Calculated properties

- As3Ba5 (space group C2/m, No. 12): r2SCAN+rVV10 cohesive energy 3.77 eV/atom, ρ_calc 5.05 g/cm^3